Calculated properties

In2LaRbCl6 [R3], biaxially strained by +1.6% in the (10-10) plane / PET-OMat-S (machine-learned potential) / total energy per atom referenced to zero strain 0.575 meV per atom / average in-plane stress (tensile positive) 0.147 GPa
Mo5Ta [Cmmm], biaxially strained by +2% in the (001) plane / HSE (remark: doubtful) / total energy per atom referenced to zero strain 16.52 meV per atom
InGa5Bi6 [P3m1], -1% biaxial strain in the (0001) plane / r²SCAN / total energy per atom referenced to zero strain 1.863 meV per atom / average in-plane stress (tensile positive) -0.888 GPa
ScLuAs2O8 [I-4m2], +3% shear, axes [001] and [100] / r2SCAN+SOC / total energy per atom referenced to zero strain 2.693 meV per atom / shearing stress (τ) 2.381 GPa
A15 Nb3Si [Pm-3n], +2.4% uniaxial strain along [001] / PET-OMat-S (machine-learned potential) / total energy per atom referenced to zero strain 3.452 meV per atom / σ (uniaxial, tension positive) 3.096 GPa
RhRb3H6 [Fm-3m], -2.4% uniaxial strain parallel to [110] / GGA-PBEsol / total energy per atom referenced to zero strain 1.043 meV per atom / σ (uniaxial, tension positive) -0.877 GPa
PbGaIO6 [P312], under biaxial strain of +1% in the (0001) plane, other dimensions fixed / GGA-PBEsol / total energy per atom referenced to zero strain 2.655 meV per atom / average in-plane stress (tensile positive) 3.005 GPa
Ti4PAsBiSb [P2/m], biaxially strained by +1.5% in the (001) plane / MACE-MPA-0 (machine-learned potential) / total energy per atom referenced to zero strain 3.247 meV per atom / average in-plane stress (tensile positive) 1.788 GPa
CdPd7 [Fm-3m], biaxially strained by +2.4% in the (110) plane / PET-OMat-S (machine-learned potential) / total energy per atom referenced to zero strain 11.42 meV per atom / average in-plane stress (tensile positive) 4.827 GPa
TeSeO6 [R-3], +2.4% uniaxial strain along [0001] / GGA-PBEsol / total energy per atom referenced to zero strain 4.259 meV per atom / σ (uniaxial, tension positive) 5.468 GPa
HfSeH2 [R3m], -2.25% biaxial strain in the (0001) plane, other dimensions held / GGA-PBEsol / total energy per atom referenced to zero strain 12.03 meV per atom / average in-plane stress (tensile positive) -7.734 GPa
AgMgCsS2 [Cmme], biaxially strained by -3% in the (010) plane / PET-OMAD-S+D3(BJ) (machine-learned potential) / total energy per atom referenced to zero strain 8.201 meV per atom / average in-plane stress (tensile positive) -1.896 GPa
BeCN2 [I-4m2], biaxially strained by +1.5% in the (001) plane / optB86b-vdW / total energy per atom referenced to zero strain 2.229 meV per atom / average in-plane stress (tensile positive) 2.670 GPa
21R-SiC, +4.5% shear, axes [1-100] and [11-20] / Tersoff (force field) / total energy per atom referenced to zero strain 11.81 meV per atom / shearing stress (τ) 8.092 GPa
Sn2SeS3 [R-3m], +1.2% biaxial strain in the (0001) plane / SCAN+rVV10 / total energy per atom referenced to zero strain 2.154 meV per atom / average in-plane stress (tensile positive) 1.162 GPa
GaIn5N5As [Cm], biaxially strained by +1% in the (001) plane / GFN1-xTB (tight binding) / total energy per atom referenced to zero strain 1.036 meV per atom / average in-plane stress (tensile positive) 0.999 GPa
15R-ZnS [R3m], under biaxial strain of +1.6% in the (0001) plane, other dimensions fixed / r²SCAN / total energy per atom referenced to zero strain 5.654 meV per atom / average in-plane stress (tensile positive) 2.794 GPa
Hg3CdMgS5 [R3m], biaxially strained by -3% in the (10-10) plane / PET-MAD-S 1.6 (machine-learned potential) / total energy per atom referenced to zero strain 9.130 meV per atom / average in-plane stress (tensile positive) -2.010 GPa
chalcopyrite-type CuPN2, -2.4% uniaxial strain parallel to [001] / PET-OMat-S+D3(BJ) (machine-learned potential) / total energy per atom referenced to zero strain 3.184 meV per atom / σ (uniaxial, tension positive) -4.458 GPa
Al3As2Sb [Imm2], biaxially strained by +3% in the (010) plane / GGA-PBEsol / total energy per atom referenced to zero strain 17.81 meV per atom / average in-plane stress (tensile positive) 3.743 GPa
VTaSi6C8 [Pm], [100] axis strained by +3%, remaining dimensions unchanged / MACE-MPA-0 (machine-learned potential) / total energy per atom referenced to zero strain 11.02 meV per atom / σ (uniaxial, tension positive) 10.31 GPa
RhRbCs2O6 [Fm-3m], biaxially strained by +1% in the (001) plane / GGA-PBEsol / total energy per atom referenced to zero strain 1.039 meV per atom / average in-plane stress (tensile positive) 0.897 GPa
BaYAgSe3 [Cmcm], -2% biaxial strain in the (001) plane / r²SCAN / total energy per atom referenced to zero strain 7.648 meV per atom / average in-plane stress (tensile positive) -2.276 GPa
half-Heusler CoTiSb, -2% uniaxial strain parallel to [110] / r2SCAN-L / total energy per atom referenced to zero strain 4.494 meV per atom / σ (uniaxial, tension positive) -3.965 GPa
NiCr4InSe8 [F-43m], [001] axis strained by +2.25%, remaining dimensions unchanged / MACE-MPA-0 (machine-learned potential) / total energy per atom referenced to zero strain 2.835 meV per atom / σ (uniaxial, tension positive) 1.866 GPa
boron subarsenide (B6As), +1.5% shear, axes [0001] and [11-20] / GGA-PBEsol / total energy per atom referenced to zero strain 1.128 meV per atom / shearing stress (τ) 2.622 GPa
YFe2GeP [I4mm], +2.4% uniaxial strain along [110], other dimensions held / MACE-MPA-0 (machine-learned potential) / total energy per atom referenced to zero strain 5.505 meV per atom / σ (uniaxial, tension positive) 4.830 GPa
Li2GeSe3 [Imm2], under biaxial strain of +2% in the (001) plane, other dimensions fixed / r²SCAN / total energy per atom referenced to zero strain 4.259 meV per atom / average in-plane stress (tensile positive) 1.386 GPa
HfSSe [P3m1], +2% biaxial strain in the (0001) plane, other dimensions held / PET-OMAD-S+D3(BJ) (machine-learned potential) / total energy per atom referenced to zero strain 7.880 meV per atom / average in-plane stress (tensile positive) 2.857 GPa
Ca3AlGa2Si2NbO14 [C2], [100] axis strained by +1%, remaining dimensions unchanged / r²SCAN / total energy per atom referenced to zero strain 0.602 meV per atom / σ (uniaxial, tension positive) 1.569 GPa
VGa3O7 [R3m], biaxially strained by +1% in the (11-20) plane / r²SCAN / total energy per atom referenced to zero strain 1.749 meV per atom / average in-plane stress (tensile positive) 2.369 GPa
zinc-blende GaN [F-43m], +3% biaxial strain in the (110) plane / optB88-vdW / total energy per atom referenced to zero strain 24.14 meV per atom / average in-plane stress (tensile positive) 10.65 GPa